Computed values

Zn3Se2S in Cc, monoclinic by HSE06 hybrid DFT → electron complexity factor (HSE06) 1, m_e* (HSE06, lightest direction) 0.16 mₑ, HSE06 electron effective mass along the heaviest direction 0.16 mₑ, minimum vertical separation between the two lowest conduction bands near the CBM (HSE06) 1.14 eV, assured electron Fermi-surface complexity factor N_v*K* at the HSE06 level 1, assured electron density-of-states effective mass (HSE06) 0.16 mₑ